Within r2SCAN meta-GGA, Al4SiC4 (Pnma) (temperature: 300, grain: 50) is found to have an average LTC at 300 K excluding isotope scattering, from r2SCAN Boltzmann transport calculations of 19.20 W m-1 K-1, a relative weight of four-phonon processes in the scattering of heat-conducting phonons at 300 K (r2SCAN Boltzmann transport) of 4.5 %, a phonon MFP at 50% of cumulative κL at 300 K from the Boltzmann transport equation with r2SCAN of 79.8 nm and a κL/κL,bulk for a grain size of 50 nm (r2SCAN, 300 K) of 46 %.